formula; space group; method; remark; result
Pb3Zr2O7; I4/mmm; SevenNet-0 (machine-learned potential); -; unit cell volume (Z = 2) 375.9 Å³
KTi2As2O; P4/mmm; r²SCAN; -; "unit cell volume 121.0 Å³; number of formula units Z 1; volume per atom 20.17 Å³"
auricupride (Cu3Au); -; RPBE; -; "unit cell volume (Z = 1) 55.84 Å³; volume per atom 13.96 Å³"
CaBi3; Pm-3m; PW91; -; "unit cell volume 125.9 Å³; number of atoms in the cell 4"
BeAl2P2S; P-6m2; GGA-PBE; -; "unit cell volume 113.3 Å³; number of atoms in the cell 6"
HfZr2N3; I4/mmm; GGA-PBE; -; "unit cell volume 143.9 Å³; number of formula units Z 2"
Mn3Ga; Pm-3m; GGA-PBEsol; -; "unit cell volume 45.95 Å³; number of atoms in the cell 4; volume per atom 11.49 Å³"
Nb12Cu3Pb; Fm-3; GGA-PBEsol; -; "unit cell volume 1076 Å³; number of atoms in the cell 64"
NaAgGa2S4; I-42m; MACE-MPA-0 (machine-learned potential); -; "unit cell volume (Z = 2) 366.8 Å³; volume per atom 22.92 Å³"
SrAl2O4; P21; revTPSS; -; "unit cell volume 387.2 Å³; number of atoms in the cell 28; volume per atom 13.83 Å³"
FeN4; P4/mmm; r²SCAN; -; "unit cell volume 65.30 Å³; number of formula units Z 1"
CaMnRhAs2; F222; r²SCAN; -; unit cell volume (20 atoms) 349.2 Å³
NbZr2S3Te3; Cm; vdW-DF3-opt1; -; unit cell volume (18 atoms) 444.7 Å³
YErNi2Sb2; P-4m2; PET-OMat-S (machine-learned potential); -; "unit cell volume 126.9 Å³; number of atoms in the cell 6"
V2PtGa; P4/mmm; r²SCAN; -; unit cell volume (Z = 1) 55.61 Å³
Mg15ZnB144N16; R3m; r²SCAN; -; "unit cell volume (hexagonal axes) 4155 Å³; number of atoms in the cell 528"
Ba6Mg15Mn8; Fm-3m; GGA-PBE; -; "unit cell volume 3125 Å³; number of atoms in the cell 116"
AgCuAl; F-43m; revPBE; -; "unit cell volume (Z = 4) 214.9 Å³; volume per atom 17.90 Å³"
Ba3HfTi2O9; Cm; r2SCAN+rVV10; -; unit cell volume (30 atoms) 396.6 Å³
Mn2ZrSnO6; R3; rigid-ion Morse (force field); -; "unit cell volume (hexagonal axes, Z = 3) 362.6 Å³; volume per atom 12.09 Å³"
LiCuO2; C2/m; HSEsol; -; unit cell volume (8 atoms) 72.00 Å³
Zr2GeO3; P-6m2; MACE-MPA-0 (machine-learned potential); doubtful: it relaxed to a cell whose proportions differ from the given one's by over 8%; "unit cell volume 95.92 Å³; number of atoms in the cell 6"
Au4Cu5Sn3; P3m1; GGA-PBE; -; "unit cell volume (Z = 1) 205.8 Å³; volume per atom 17.15 Å³"
La3GeTe2; Immm; r2SCAN+rVV10; -; "unit cell volume (Z = 2) 394.3 Å³; volume per atom 32.86 Å³"
NbOsAs; F-43m; r²SCAN; -; unit cell volume (Z = 4) 214.3 Å³
Sr2VMnO6; P4/mmm; GGA-PBEsol; -; "unit cell volume 110.3 Å³; number of formula units Z 1"
GeSe2S; P21/c; r²SCAN; -; "unit cell volume 440.5 Å³; number of formula units Z 4; volume per atom 27.53 Å³"
In2GeI8; C2/m; r2SCAN+rVV10; -; unit cell volume (22 atoms) 912.6 Å³
Sn3SSeTe; I4mm; r2SCAN+SOC; -; "unit cell volume 345.1 Å³; number of atoms in the cell 12"
NdTiSbO6; P-1; r²SCAN; -; "unit cell volume (Z = 4) 475.9 Å³; volume per atom 13.22 Å³"
h-TiAl2; -; DFT-LDA; -; "unit cell volume 181.8 Å³; number of formula units Z 4"
Pt2SnSi; P21/m; MACE-MPA-0 (machine-learned potential); -; "unit cell volume 146.3 Å³; number of formula units Z 2; volume per atom 18.29 Å³"